Simulation summary

DFT (PBE) predicts that Sr3CrO5 (I4/mcm) has a magnetic moment per formula unit of 0.00 μB.
r2SCAN+rVV10 predicts that Cu2ICl (I-42d) has a magnetic moment per formula unit of 0.00 μB.
DFT (r2SCAN) gives Ti3AsN2 (P63/mmc) a magnetic moment of 0.00 μB per formula unit.
r2SCAN+U gives CaV2O5 (Pmmn) a total spin moment of 0.00 μB/formula unit.